Calculated properties

Q: What does r2SCAN meta-GGA give for La2Pd3CuZn4 [P-4m2]?
A: The mass density is 8.00 g cm⁻³.

Task: estimate the an estimate of Ce³⁺'s light (r2SCAN+U ΔSCF and a learned potential's force constants, scaled to measurement) result for Sr6HfO8 [Fm-3m, cubic].
Answer: estimated E_em (Ce³⁺, 5d→4f) 2.39 eV